Task: estimate the r2SCAN meta-GGA result for Ca2Zn6In [P-3m1].
Answer: Ca-site Vzz -0.18 ×10²¹ V/m², EFG asymmetry parameter η at the Ca site 0.00, magnitude of CQ(Ca) 0.173 MHz, frequency of the uppermost Ca NQR line 0.037 MHz, Zn-site Vzz -1.89 ×10²¹ V/m² and EFG asymmetry parameter η at the Zn site 0.20

Task: estimate the r2SCAN meta-GGA result for BiPdSnO6 [P-31c].
Answer: volume per atom 12.6 Å³ per atom

Q: What does r²SCAN+rVV10 give for Na3PaPu2Te6 [C2/m]?
A: The magnetic polarization J is 0.36 T and the spin polarization at EF is 100 %.

Q: What does r²SCAN+DMFT at 600 K with a fixed double counting give for L12 Ni3Pt [Pm-3m]?
A: The magnetic-ion contribution to the states at the poorer edge of the DMFT gap (0 if there is no gap or a wide band sets it) is 0.00 %.

Q: What does r²SCAN+rVV10 give for a neutral H interstitial in Cs2LiPO4 [Cmc21] (32-atom cell) (remark: doubtful: the cell's symmetry or starting geometry may have kept it from a lower structure)?
A: The max. atomic spin moment ms is 0.064 μ_B.

Task: estimate the r2SCAN meta-GGA result for RhRuO4 [Cmmm].
Answer: Rh-site Vzz -2.34 ×10²¹ V/m², EFG asymmetry parameter η at the Rh site 0.25, Ru-site Vzz -15.7 ×10²¹ V/m², EFG asymmetry parameter η at the Ru site 0.67, magnitude of CQ(Ru) 174 MHz and frequency of the uppermost Ru NQR line 48.7 MHz

Task: estimate the r2SCAN meta-GGA result for H4NiNBr3 [P63].
Answer: total magnetic moment per atom 0.22 μB/atom

Q: What does r2SCAN meta-GGA give for AuSbAs2 [R3m]?
A: The CIE 1976 lightness is 95, the redness (a*) is 0.00, the CIELAB b* is 0.00 and the chroma C* is 0.00.

Q: What does r2SCAN meta-GGA give for CrAl4 [I4/m]?
A: The magnitude of CQ(Al) is 4.41 MHz and the frequency of the uppermost Al NQR line is 1.21 MHz.

Task: estimate the r2SCAN meta-GGA result for melt-quenched amorphous (SiO2)0.84(SrO)0.16 (remark: a learned potential made the glass).
Answer: low-frequency dielectric constant 5.723

Q: What does r²SCAN+SOC give for positive charge carriers (holes) in Tl2TiF6 [P-3m1]?
A: The S at carrier concentration 1e+18 cm⁻³ and T = 300 K is 716 μV/K, the S at carrier concentration 1e+19 cm⁻³ and T = 300 K is 518 μV/K, the S at carrier concentration 1e+20 cm⁻³ and T = 300 K is 324 μV/K and the S at carrier concentration 1e+21 cm⁻³ and T = 300 K is 151 μV/K.

Task: estimate the HSE06 hybrid DFT result for InSn2Br5 [I4/mcm].
Answer: high-frequency dielectric constant 5.76, refraction index 2.40, Δn 0.186, sub-bandgap reflectance 0.170 and electronic polarizability 35.7 Å³ per formula unit

Task: estimate the r2SCAN meta-GGA result for Y5Ir2Pb [I4/mcm].
Answer: volume per atom 25.8 Å³ per atom

Task: estimate the DFT (PBEsol) result for Ca8Pd3Au [P422].
Answer: ΔHf -0.51 eV/atom

Task: estimate the HSE06 hybrid DFT result for cubic BAs [F-43m].
Answer: computed minimum direct energy gap 4.11 eV
In experiments on BAs (F-43m), the smallest direct gap is 4.12 eV (298 K, ellipsometry).

Task: estimate the r2SCAN meta-GGA result for Fe6BC [Pmc21].
Answer: volume per atom 9.7 Å³ per atom

Task: estimate the HSE06 hybrid DFT result for Li2MnV(PO4)2 [P21/m].
Answer: computed minimum direct energy gap 3.92 eV

Task: estimate the r2SCAN meta-GGA result for Au3InSn2 [I4/mmm] (remark: elastically unstable).
Answer: single-crystal elastic constant C11 87.1 GPa, single-crystal elastic constant C12 93.3 GPa, single-crystal elastic constant C13 51.6 GPa, single-crystal elastic constant C33 146 GPa, single-crystal elastic constant C44 -1.4 GPa and single-crystal elastic constant C66 43.8 GPa

Task: estimate the r²SCAN with HSE06 band edges result for O vacancy in LuBiO3 [Pnma] (site 8d at 0.18 0.56 0.67, in the growth that favours it most) (remark: further charges may be stable).
Answer: formation energy (EF = Eg/2) 2.46 eV

Q: What does r²SCAN+rVV10 shifted to the HSE06 gap give for gallium selenide (GaSe) [C2/m]?
A: The refractive index extrapolated to infinite wavelength is 2.70, the high-frequency dielectric constant is 7.31, the RI at 589 nm is 2.98, the long-wavelength birefringence is 0.270, the 589 nm birefringence is 0.464 and the absorption threshold for vertical transitions at α = 1 μm⁻¹ is 2.27 eV.
In experiments on GaSe (phase not stated), the refractive index is 3 (at 514 nm), the electronic permittivity is 6.55 and the size of the birefringence is 0.373 (single crystal, negative uniaxial).

Q: What does r2SCAN meta-GGA give for Zr2In5 [P4/mbm] (remark: metallic, and in good metals electrons carry most of the heat)?
A: The K/μ is 1.59, the speed of longitudinal sound waves is 4.36 km s⁻¹, the shear wave velocity is 2.55 km s⁻¹, the average sound velocity is 2.83 km s⁻¹, the θD is 293 K and the κ_min is 0.64 W/m-K.

Q: What does r2SCAN meta-GGA give for SrGa4O7 [Pmn21] (at 300 K)?
A: The frequency ω at which the normalized cumulative κL reaches 50% is 73 cm⁻¹ and the frequency ω at which the normalized cumulative κL reaches 90% is 364 cm⁻¹.

Task: estimate the r2SCAN meta-GGA result for c-zirconium(IV) nitride [I-43d].
Answer: largest linear electro-optic coefficient 1.39 pm/V, max. electro-optic FOM (n³r) 52.6 pm/V, largest electro-optic n³r normalised to the permittivity along the field 1.19 pm/V and refraction index 3.354
When Zr3N4 (phase not stated) is measured, the refractive index is 3.2.

Q: What does r2SCAN meta-GGA give for NaBeB3O6 [Pna21]?
A: The bulk modulus B0 is 29 GPa.